Computed values

Q: What does PET-OMat-S (machine-learned potential) give for Co4NiRuCu2 [P2/m]?
A: The unit cell volume (8 atoms) is 92.56 Å³.

Task: estimate the r2SCAN+rVV10 result for NaBa2OsO6 [Fm-3m].
Answer: unit cell volume 558.4 Å³ and number of atoms in the cell 40

Q: What does DFT-PBEsol give for rhombohedral GaBSb$_{2}$ [R3m]?
A: The unit cell volume (hexagonal axes, Z = 3) is 275.0 Å³ and the volume per atom is 22.92 Å³.

Task: estimate the r2SCAN+rVV10 result for M-yttrium orthotantalate [C2/c].
Answer: unit cell volume 291.4 Å³ and number of atoms in the cell 24

Task: estimate the DFT-r2SCAN result for trigonal Ba$_{21}$OSe$_{6}$S$_{8}$F$_{12}$ [P31m].
Answer: unit cell volume (Z = 1) 1362 Å³

Q: What does GFN1-xTB (tight binding) give for α-Ga2O3 [R-3c]?
A: The unit cell volume (hexagonal axes) is 312.7 Å³ and the number of formula units Z is 6.

Task: estimate the DFT-r2SCAN result for tetragonal K$_{2}$YNb$_{5}$O$_{15}$ [P4/mbm].
Answer: unit cell volume (46 atoms) 615.0 Å³

Task: estimate the DFT-r2SCAN result for monoclinic Th$_{2}$PuS$_{3}$ [C2/m].
Answer: unit cell volume (Z = 4) 554.2 Å³ and volume per atom 23.09 Å³

Task: estimate the Stillinger-Weber (force field) result for 6H-zinc(II) sulfide.
Answer: unit cell volume (Z = 6) 236.9 Å³ and volume per atom 19.74 Å³

Task: estimate the r2SCAN0 result for alpha-sodium metathioantimonite.
Answer: unit cell volume (Z = 4) 389.0 Å³ and volume per atom 24.31 Å³

Task: estimate the DFT-r2SCAN result for NaO [C2/m].
Answer: unit cell volume (8 atoms) 107.6 Å³

Q: What does DFT-PBE give for monoclinic Mg$_{3}$In$_{2}$SiO$_{8}$ [Cm]?
A: The unit cell volume is 328.0 Å³, the number of atoms in the cell is 28 and the volume per atom is 11.71 Å³.

Task: estimate the DFT (LDA) result for Ba2Cu3 [R-3m].
Answer: unit cell volume (hexagonal axes, Z = 3) 387.7 Å³

Task: estimate the r2SCAN+rVV10 result for tetragonal Y$_{8}$SnSb$_{5}$ [I-4].
Answer: unit cell volume (28 atoms) 779.2 Å³

Task: estimate the PET-OMAD-S (machine-learned potential) result for tetragonal SrPd$_{2}$Si$_{2}$ [I4/mmm].
Answer: unit cell volume (10 atoms) 180.6 Å³

Task: estimate the vdW-DF-cx result for TaNb2C2 [R-3m].
Answer: unit cell volume (hexagonal axes) 190.8 Å³ and number of atoms in the cell 15

Task: estimate the DFT-r2SCAN result for monoclinic silver indium pyrophosphate [P2$_{1}$/c].
Answer: unit cell volume (44 atoms) 569.8 Å³ and volume per atom 12.95 Å³

Q: What does PET-OMAD-S (machine-learned potential) give for orthorhombic InGa$_{2}$PAs$_{2}$ [Imm2]?
A: The unit cell volume (Z = 2) is 282.2 Å³ and the volume per atom is 23.51 Å³.

Q: What does DFT-r2SCAN give for hexagonal lithium barium orthophosphate [P6$_{3}$]?
A: The unit cell volume (14 atoms) is 197.1 Å³ and the volume per atom is 14.08 Å³.

Task: estimate the vdW-DF-cx result for CeRu4P12 [Im-3].
Answer: unit cell volume (Z = 2) 519.2 Å³ and volume per atom 15.27 Å³

Q: What does DFT-PBEsol give for rhombohedral GaAlNP [R3m]?
A: The unit cell volume (hexagonal axes, 12 atoms) is 181.9 Å³.

Task: estimate the r2SCAN+U result for trigonal Li$_{7}$Mn$_{2}$O$_{6}$F$_{3}$ [P-31m].
Answer: unit cell volume 146.5 Å³ and number of atoms in the cell 18

Task: estimate the DFT-PBEsol result for HfReSn2S8 [C2/m].
Answer: unit cell volume 536.1 Å³ and number of atoms in the cell 24

Task: estimate the PET-OMAD-S (machine-learned potential) result for orthorhombic Ta$_{2}$MoPt$_{5}$ [Cmmm].
Answer: unit cell volume (16 atoms) 245.6 Å³